CsCdInTe3 in No. 15 was studied in r2SCAN+D4, where its cell volume equals 3906 Å³ and its number of atoms in the cell equals 96.
Fe2OsB3 in R32 was studied in PBEsol, where its cell volume (hexagonal axes, Z = 3) equals 158.2 Å³.
Al4PAs2Sb in No. 111 was studied in PET-OMat-S (machine-learned potential), where its cell volume equals 195.1 Å³ and its number of formula units Z equals 1.
Within r2SCAN, Li4MgZn2S5 in No. 115 is found to have a cell volume of 428.6 Å³, a number of formula units Z of 2 and a volume per atom of 17.86 Å³.
Na3Ba2CaP2As in No. 38 was studied in AM05, where its cell volume equals 482.0 Å³ and its number of formula units Z equals 2.
ScZrBi in No. 129 was studied in PET-OMat-S (machine-learned potential), where its cell volume equals 148.6 Å³ and its number of formula units Z equals 2.
Within r2SCAN, BaSrGe in No. 216 is found to have a cell volume of 486.1 Å³ and a number of atoms in the cell of 12.
BeAsP in C2/c was studied in HSE06, where its cell volume equals 825.6 Å³, its number of formula units Z equals 16 and its volume per atom equals 17.20 Å³.
Within r2SCAN0, monoclinic Fe4Al13 is found to have a cell volume of 1518 Å³, a number of formula units Z of 6 and a volume per atom of 14.88 Å³.
YFe2Al2 in No. 139 was studied in mBEEF, where its cell volume (10 atoms) equals 168.0 Å³.
rock-salt NbN was studied in r2SCAN, where its cell volume (Z = 4) equals 88.08 Å³ and its volume per atom equals 11.01 Å³.
RaBaBi in P4/nmm was studied in r2SCAN+rVV10, where its cell volume (6 atoms) equals 278.4 Å³.
Ti2RuFe2IrGa2 in No. 115 was studied in MACE-MPA-0 (machine-learned potential), where its cell volume (Z = 1) equals 108.2 Å³.
Within r2SCAN, V2Si2O9 in No. 15 is found to have a cell volume of 636.5 Å³ and a number of atoms in the cell of 52.
Within AM05, TiPtSi in No. 186 is found to have a cell volume (Z = 2) of 89.43 Å³ and a volume per atom of 14.90 Å³.
Cu2CdSiS2Se2 in No. 42 was studied in MACE-MPA-0 (machine-learned potential), where its cell volume equals 684.2 Å³, its number of atoms in the cell equals 32 and its volume per atom equals 21.38 Å³.